Interstitial C diffusion in HfZrO₄ (ordered ferroelectric, q=+4) was studied in RPA+ on HSE06's orbitals (remark: this method missed its lab check), where its activation energy for migration along [1 0 0] equals 0.96 eV.

Within CCSD(T) embedded in RPA+, interstitial Ti diffusion in Si (diamond-cubic, q=+1, unpaired electrons: 3) is found to have a migration barrier in all three dimensions of 2.03 eV.